Simulation summary

compound & space group & functional & CIE L* & a* (CIELAB colour) & b* (CIELAB color) & C*$_{ab}$ \\
\hline
La$_2$FeCo & R3m & r2SCAN+rVV10 & 79 & 1 & 1 & 1 \\
Ac$_4$B$_4$Br$_5$ & C2/m & r2SCAN+rVV10 & 56 & -4 & -2 & 4 \\
Sc2AuAs & Cmcm & r2SCAN meta-GGA & 73 & -2 & 1 & 2 \\
Y$_2$Al$_2$Ge$_3$ & C2/m & r2SCAN meta-GGA & 75 & 0.00 & 1 & 1 \\
Pt$_8$Cu$_2$Sb & C2/m & r2SCAN meta-GGA & 84 & 0.00 & 5 & 5 \\
Zr$_2$Te$_3$ & P2$_1$/m & r2SCAN+rVV10 & 66 & -1 & -3 & 3 \\
La$_3$Zn$_9$Al$_2$ & Immm & r2SCAN meta-GGA & 84 & -2 & -1 & 2 \\
Ti4AlAsN2 & P-6m2 & r2SCAN meta-GGA & 78 & -2 & 1 & 2 \\
Sr$_2$PdCuN & P4/mmm & r2SCAN meta-GGA & 74 & -2 & -3 & 4 \\
LaPdAs & P$\bar{6}$m2 & r2SCAN meta-GGA & 74 & 6 & 2 & 6 \\
Ca2Pt3CuGe4 & P-4m2 & r2SCAN meta-GGA & 82 & 0.00 & 14 & 14 \\
Sc$_2$MgRu & P4/mmm & r2SCAN meta-GGA & 77 & -2 & 8 & 8 \\
Ba$_2$Zn$_3$Al$_4$Ge & P$\bar{4}$m2 & r2SCAN meta-GGA & 79 & 2 & -2 & 3 \\
Pd$_3$Ag & Pmm2 & r2SCAN meta-GGA & 82 & 1 & 3 & 3 \\
Ga$_2$BiAs & P$\bar{4}$m2 & r2SCAN+rVV10 & 69 & 0.00 & 0.00 & 0.00 \\
LaNiRhGaP & P4/nmm & r2SCAN meta-GGA & 76 & -1 & 4 & 4 \\